Computed values

According to PET-OMat-S (machine-learned potential), orthorhombic Li2MgI4 (space group Cmmm, no. 65) has a conventional cell volume (Z = 2) of 438.8 Å³.